{"compound": "ZrPdGa", "space_group": "P-6m2", "method": "WC", "cell volume V (3 atoms) [Å³]": 50.55, "volume per atom [Å³]": 16.85}
{"compound": "LiCa4Ni3N4", "space_group": "Pccm", "method": "DFT-PBEsol", "cell volume V (24 atoms) [Å³]": 348.0, "volume per atom [Å³]": 14.50}